1. indium yttrium aluminum nitride InYAl2N4 (space group P3m1, trigonal), +1.5% biaxial strain in the (0001) plane: evGW@r2SCAN calculated band gap 2.6 eV
2. Nb7Ti intermetallic (space group I4/mmm, tetragonal): r²SCAN calculated band gap 0.0 eV [measured: Nb0.875Ti0.125 (alloy, Im-3m): band gap = 0 eV (a metal, no gap)]
3. WRhPt intermetallic (space group I4mm, tetragonal): LDA calculated band gap 0.0 eV
4. titanium selenide Ti3Se5 (space group C2/c, monoclinic), +3.6% uniaxial strain along [010]: GGA-PBEsol calculated band gap 0.0 eV